formula	space group	functional	unit cell volume [Å³]	number of formula units Z
KLiBe2Sb2	P-3m1	DFT-r2SCAN	132.7	1